DFT results

When the As₂Se₂S(201) surface in C2/m is calculated with r2SCAN+rVV10, the surface energy σ is 0.20 J/m². We ran r2SCAN meta-GGA on LaYIrO₆ in P3̄1c and found that its basal-plane hole effective mass is 3.9 m₀ and its hole eff. mass (c direction) is 4.8 m₀.